Computed values

Within isotropic Eliashberg theory in r2SCAN, Nd₂Zn₅Ge₃ in P4mm is found to have a superconducting critical temperature T_c from the isotropic Eliashberg equations of 2.3 K. Cs₂AgCd in R3m was studied in isotropic Eliashberg theory in r2SCAN, where its superconducting critical temperature T_c from the isotropic Eliashberg equations equals 0.0 K. ScZr₂ in R3̄m (spin-orbit: if heavy) was studied in isotropic Eliashberg theory in r2SCAN, where its superconducting critical temperature T_c from the isotropic Eliashberg equations equals 8.7 K. Within isotropic Eliashberg theory in r2SCAN, Ba₃Sn₂N₂ in P2₁/m is found to have a superconducting critical temperature T_c from the isotropic Eliashberg equations of 0.0 K.